Computed values

compound & space group & case & method & remark & result \\
\hline
SnK₅P₃ & P2₁/c, #14 & temperature: 300 & r²SCAN+rVV10 & - & lattice thermal conductivity along the c axis at room temperature (BTE, r2SCAN) 0.64 W/mK \\
Mo4Fe4AlSi3 & Pm & - & r²SCAN & - & site magnetic moment (max.) 2.51 μ_B; saturation magnetisation μ_0M_s 0.00 T; absolute DOS spin polarization at EF 0.00 %; energy of the lowest non-ferromagnetic order relative to the ferromagnetic state -38.5 meV per magnetic atom \\
Ga₂Al₂BaO₇ & P6₃/m, #176 & - & GGA-PBEsol & - & calculated Eg 4.00 eV \\
F-43m ZnSe(110) on F-43m GaAs(110) & - & - & r²SCAN+rVV10 & - & ideal work of separation 1.34 J/m²; closest atomic contact across the interface 2.41 Å; interfacial dipole shift -0.02 eV \\
monoclinic zinc tungstate & - & samarium atom occupying a zinc lattice site (Sm_Zn), in the growth limit that most favours this defect & r²SCAN with HSE06 band edges & further charges may be stable & defect formation energy at mid-gap -0.34 eV \\
trizinc diantimonide & C2/m, #12 & - & r²SCAN+rVV10 & - & vibrational Helmholtz energy A_vib at 50 K 21 meV per atom; vibrational Helmholtz energy A_vib at 100 K 14 meV per atom; vibrational Helmholtz energy A_vib at 200 K -15 meV per atom; vibrational Helmholtz energy A_vib at 298 K -54 meV per atom; vibrational Helmholtz energy A_vib at 600 K -220 meV per atom; vibrational Helmholtz energy A_vib at 1000 K -500 meV per atom \\
lithiated spinel lithium manganese(III) oxide & - & - & r²SCAN+U & - & manganese 3d occupation number per atom 5.0; normalized first moment of the occupied Mn 3d projected density of states about the VBM -3.68 eV; oxygen 2p occupation number per atom 5.2; normalized first moment of the occupied O 2p projected density of states about the VBM -3.46 eV \\
hexagonal BN(0001)/TmOI(001) junction & - & - & r²SCAN+rVV10 & - & work of separation W_sep 0.272 J/m²; minimum distance across the interface d_min 3.60 Å; interface dipole potential step ΔV -0.0714 eV \\
Ac₃Si₂S₈I & C2/c, #15 & silicon-on-sulfur antisite (Si_S), 8f (0.22, 0.43, 0.41) & r²SCAN+rVV10 with HSE06 band edges & further charges may be stable & unpaired-spin count for q = +4 0.00; unpaired-spin count for q = +2 0.00; unpaired-spin count for q = +1 1; unpaired-spin count for q = 0 0.00; unpaired-spin count for q = -1 1; unpaired-spin count for q = -2 0.00 \\
Al5As3Se3 & Pmm2 & at 600 K & r²SCAN & - & a-axis lattice thermal conductivity 11 W/mK; κL,b 4.4 W/mK; κph ∥ c 6.2 W/mK \\
Ba₆AsP₃ & R3, #146 & - & r²SCAN+rVV10 and r²SCAN & - & strongest IR peak position 189 1/cm; integrated intensity of the strongest infrared absorption band 1059 km/mol; total infrared absorption intensity 4143 km/mol; highest polar LO phonon frequency 243 1/cm \\
K2PuCl6 & C2/m & - & r²SCAN+U & - & saturation magnetisation μ_0M_s 0.17 T \\
CH₅PO₃N₂ & P1̄, #2 & - & r²SCAN+rVV10 & - & energy above the ground-state hull 95 meV per atom; atomisation energy per atom 4.38 eV per atom; crystal density 1.99 g/cm^3 \\
Rb₄AsH & C2/c, #15 & - & r²SCAN+rVV10 & - & me* (5° from [001]) 0.41 mₑ; electron effective mass along [010] 0.79 mₑ; CB effective mass me* at 5° from the a* direction 2.8 mₑ \\
SnS/HfSe₃ vdW heterojunction & - & - & r²SCAN+rVV10 with HSE06 band edges & unreliable, as it has next to no gap; this method failed a lab check: barrier for holes & valence-band offset (bottom layer minus the top layer) -0.468 eV \\
SnTi₃O₈ & Immm, #71 & - & r²SCAN & - & CBM effective mass 1.05 mₑ \\
chalcopyrite CuGaSe2 & I-42d & interstitial H, in the growth that favours it most & r²SCAN with HSE06 band edges & - & defect formation energy at mid-gap 1.88 eV \\
PdHgRbF₆ & C2, #5 & - & r²SCAN & - & m(Pd) 0.61 μ_B \\
zinc aluminum selenide & Pm, #6 & - & r²SCAN+rVV10 shifted to the HSE06 gap & - & calculated excess of the optical onset over the energy gap 1.07 eV; energy at which direct absorption first reaches 10 per micrometre 4.09 eV; α at 589 nm (direct transitions only) 0.00 per μm; ideal PCE at 0.5 μm absorber thickness (direct transitions only) 4.9 % \\
indium & P4₁32, #213 & - & r²SCAN & - & density of states at the Fermi level 0.40 per eV per atom \\
strontium magnesium fluoride & P2₁/c, #14 & - & r²SCAN & - & nearest-neighbour Mg–F distance 1.95 Å; nearest-neighbour Sr–F distance 2.39 Å \\
Cu₄ZrIn & F4̄3m, #216 & - & HISS & - & lowest q = 0 optical phonon frequency ν_opt (minus sign if imaginary) 102.0 1/cm \\
In2Al4N3P3 & Cm & - & GGA-PBEsol & - & V/N 16.4 Å³ per atom \\
Sn₅MgCa & Cmmm, #65 & - & r²SCAN & - & tin 5s occupation number per atom 1.6; occupied Sn 5s band center relative to the Fermi level -6.92 eV; tin 5p occupation number per atom 2.8; occupied Sn 5p band center relative to the Fermi level -2.82 eV \\
hexagonal sodium phosphide & - & negative charge carriers (e⁻) & HSE06 with spin–orbit coupling & - & maximum S²σ/τ at room temperature 1.4 ×10¹⁰ W/(m K² s); maximum S²σ/τ at 600 K 3.9 ×10¹⁰ W/(m K² s); maximum S²σ/τ at 900 K 7.1 ×10¹⁰ W/(m K² s) \\
Ir₂NiZr & P4/mmm, #123 & - & r²SCAN & - & nearest-neighbour Ni–Ir distance 2.74 Å; nearest-neighbour Zr–Ir distance 2.74 Å \\
ZnGdCsTe₃ & Cmcm, #63 & - & r²SCAN+rVV10 & - & largest phonon frequency in the Brillouin zone 194 1/cm; highest LO phonon frequency at Γ 193 1/cm; average phonon wavenumber 95 1/cm; Debye temperature ΘD based on the mean phonon frequency ⟨ω⟩ 182 K; largest phonon DOS gap 0 1/cm; ZPVE 17.7 meV per atom \\
InNi₂Y₄Si₄ & C2/m, #12 & - & r²SCAN & - & Bader volume averaged over Y sites 15.6 Å3; Bader volume averaged over Ni sites 16.0 Å3; Bader volume averaged over In sites 27.9 Å3; Bader volume averaged over Si sites 21.9 Å3 \\
Sc3In2AlN6 & Amm2 & - & WC & - & calculated minimum vertical band gap 0.797 eV \\
bismuth telluride & R3m, #160 & p-type carriers & r²SCAN with spin–orbit coupling & The undoped crystal's own electrons and holes change the coefficient by 10 μV/K or more up to 10¹⁸ per cm³ at 300 K, up to 10²⁰ at 600 K and up to 10²⁰ at 900 K, and the second set's often at heavier doping and lower temperature too. Those values, of which some even have their sign reversed, hang on the gap, and on giving electrons and holes the same relaxation time. r2SCAN usually makes a gap too narrow. HSE06 gives these bands a gap of 0.25 eV & maximum S²σ/τ at room temperature 19 ×10¹⁰ W/(m K² s); maximum S²σ/τ at 600 K 51 ×10¹⁰ W/(m K² s); maximum S²σ/τ at 900 K 77 ×10¹⁰ W/(m K² s) \\
InCd₂AgSe₄ & I4̄2m, #121 & - & r²SCAN+rVV10 & - & shear modulus G 13.4 GPa; Young's modulus 37.2 GPa; Poisson's coefficient ν 0.39; crystal density 5.66 g/cm^3; bulk modulus 54.0 GPa; universal elastic anisotropy index 1.2 \\
HZO & Cmmm, #65 & oxygen monovacancy (V_O), on the 4j site with fractional coordinates 0, 0.19, 0.5 & DD-RSH-CAM & further charges may be stable & photoluminescence linewidth at room temperature for recombination of a valence-band hole with the defect in charge state +1 0.68 eV \\